Simulation summary

Ba3 Co4 Pt4 (Cmcm) by PBE → unit cell volume 968.0 Å³, number of formula units Z 4
Al5 Ta1 (P6322) by PET-MAD-S 1.6 (machine-learned potential) → cell volume 191.0 Å³, number of atoms in the cell 12
Co1 Na3 O4 (Pmn21) by r²SCAN+U → volume of the conventional unit cell (Z = 2) 232.0 Å³
Ge2 N2 O1 (Cmc21) by PBEsol → cell volume 277.0 Å³, number of formula units Z 4, volume per atom 13.85 Å³